Crystal, Symmetry, Case, Functional, Remark, Result, observed
sodium trichloride, "Pnma, orthorhombic", hole carriers, r2SCAN+SOC, "The holes are so heavy that they may hop rather than move in bands, which the calculation assumes", largest ratio of power factor to scattering time at 300 K 9.0 ×10¹⁰ W/(m K² s); largest ratio of power factor to scattering time at 600 K 12 ×10¹⁰ W/(m K² s); largest ratio of power factor to scattering time at 900 K 12 ×10¹⁰ W/(m K² s), -
Na2NiO2, Cmc21, -, r2SCAN+U, -, density-of-states mass of conduction electrons 11 mₑ; conduction band effective density of states Nc at 300 K 9.3e+20 cm^-3; energy separation between the two lowest conduction bands 0.00 eV; effective mass of a hole (m*h) 3.6 mₑ; mh* (DOS) 14 mₑ; valence band effective density of states Nv at 300 K 1.4e+21 cm^-3, -
P63/mmc InSe(0001) on R-3m GaGeTe(0001), -, -, r2SCAN+rVV10 with HSE06 band edges, -, valence band discontinuity ΔEv (positive if higher in InSe) -0.931 eV; conduction band discontinuity ΔEc (positive if higher in InSe) -0.613 eV, -
Hf4C3S, P63/mmc, -, r²SCAN, -, unscreened free-carrier plasma energy ħω_p 2.73 eV; lowest unscreened intraband plasma energy over electric-field directions 2.53 eV; lowest plasmon excitation energy 21.50 eV; plasmonic FOM (−Re ε/Im ε) at 633 nm 0.32; solar energy absorption of an opaque layer 48 %; light transmittance τv of a 10 nm layer 46 %, -
Al7 As3 P4, "R3, rhombohedral", -, PBEsol, -, "one-third of the trace of the high-frequency dielectric tensor 8.824; n_avg (long-wavelength limit, mean over directions) 2.970", -
I2 Sc4 Te3, "P-3m1, trigonal", -, "r2SCAN, from the Fermi surface", -, mean plasma energy ħω_p from r²SCAN 3.19 eV, -
LiNO2·H2O, "P2_1/c, monoclinic", -, r2SCAN+rVV10, -, stiffness coefficient c11 39.2 GPa; stiffness coefficient c12 12.0 GPa; stiffness coefficient c13 10.8 GPa; stiffness coefficient c22 61.7 GPa; stiffness coefficient c23 14.5 GPa; stiffness coefficient c33 65.9 GPa, -
B-tantalum pentoxide, -, "biaxial ε∥ = +1%, (100) plane", GW (G0W0 from HSE06), -, calculated energy band gap 5.08 eV, unstrained Ta2O5 (phase not stated): band gap = 4.0 eV
Co1 O6 Se1 Sr1, "C2, monoclinic", -, r2SCAN+SOC, -, magnetocrystalline anisotropy coefficient 0.17 MJ/m³; magnetocrystalline energy 0.12 meV per magnetic atom; spin magnetization 0.11 T, -
Ca2 Fe1 O12 Si4 Zn1, "C2, monoclinic", -, r2SCAN+U, -, electron effective mass 0.44 mₑ, -
CsCl-type uranium arsenide, -, -, PBEsol+SOC, -, net magnetization 1.17 μB/atom, -
Al2 O5 Si1, "Pnnm, orthorhombic", -, r²SCAN, -, nearest-neighbour Si–O distance 1.62 Å; nearest-neighbour Al–O distance 1.82 Å, -
Co1 F6 Pt1, "R-3, rhombohedral", "Ga_Co defect, site fraction 1/4", SCAN+rVV10, "doubtful: the moment doesn't fit the electron count, so bands are partly filled on this k-mesh", total spin moment per cell 8.982 Bohr magnetons; highest spin moment of any atom 2.739 Bohr magnetons, -
EuSc4O6, Cmcm, (010) surface, r²SCAN, -, specific surface energy 1.18 J/m2, -
Ge1 I6 Th1, "P-31m, trigonal", -, r2SCAN+rVV10, -, mean Bader basin volume V_Bader of Th 22.8 Å³; mean Bader basin volume V_Bader of Ge 19.6 Å³; mean Bader basin volume V_Bader of I 50.0 Å³, -
Ac1 Al1 I1 O6, "P312, trigonal", -, r²SCAN, -, worst-axis ρ0λ 289 ×10⁻¹⁶ Ω m²; transport spin polarization -66 %, -